Simulation summary

amorphous Si64Al20Zr16 oxide
functional: r²SCAN+rVV10
remark: a learned potential made the glass
density: 2.677 g/cc
Young's modulus of elasticity: 64.666 GPa
mean cation coordination number: 4.227
average distance between bonded atoms: 1.737 Å
energy of formation ΔEf: -3.072 eV per atom

tetragonal Ti₅Al₁₁ (I4̄m2)
functional: r²SCAN
density: 3.56 g/cc
energy above the convex hull of competing phases: 9 meV per atom
crystal binding energy relative to isolated atoms: 4.39 eV per atom
density of states at the Fermi energy: 0.35 per eV per atom

RbMgF3 (Cmcm)
functional: r²SCAN+rVV10
density: 3.85 g/cc
energy above the convex hull of competing phases: 78 meV per atom
crystal binding energy relative to isolated atoms: 4.58 eV per atom

monoclinic MnH₂P₃O₁₀·2H₂O (P2/c)
functional: r²SCAN+U+rVV10
density: 2.50 g/cc

monoclinic RaSm₂Mo₄O₁₆ (C2/c)
functional: HSE06
density: 5.66 g/cc

rhombohedral Pd₂Te₃ (R3̄m)
functional: r²SCAN+rVV10
density: 8.39 g/cc
energy above the convex hull of competing phases: 21 meV per atom
crystal binding energy relative to isolated atoms: 3.62 eV per atom
density of states at the Fermi energy: 0.35 per eV per atom

monoclinic Sb₃GaS₄Te₂ (Cm)
functional: r²SCAN
density: 3.978 g/cc
average nearest-neighbour interatomic distance: 2.471 Å
lattice constant a: 12.68 Å
unit cell dimension b: 3.715 Å
length of lattice vector c: 15.51 Å
angle β between the conventional lattice vectors a and c: 110.7 degrees

Y2Co3Si5 (Ibam)
functional: r²SCAN
density: 5.60 g/cc

MoNSeO7 (P21)
functional: r²SCAN+rVV10
density: 3.78 g/cc
energy above the convex hull of competing phases: 51 meV per atom
crystal binding energy relative to isolated atoms: 4.43 eV per atom

cubic Pt₃Al
functional: r²SCAN
density: 17.28 g/cc
energy above the convex hull of competing phases: 17 meV per atom
crystal binding energy relative to isolated atoms: 5.88 eV per atom
density of states at the Fermi energy: 0.69 per eV per atom
measured: Pt3Al (phase not stated): density = 17.453 g/cm³ (X-ray)

hexagonal Co₅Ni (P6̄2m)
functional: r²SCAN
density: 9.23 g/cc
energy above the convex hull of competing phases: 23 meV per atom
crystal binding energy relative to isolated atoms: 4.71 eV per atom
density of states at the Fermi energy: 0.84 per eV per atom

W3IrPt2 (P4/mmm)
functional: r²SCAN
density: 20.70 g/cc
average nearest-neighbour interatomic distance: 2.734 Å
lattice constant a: 2.734 Å
length of lattice vector c: 12.17 Å
mean distance between the tungsten site and the 12 closest atoms: 2.780 Å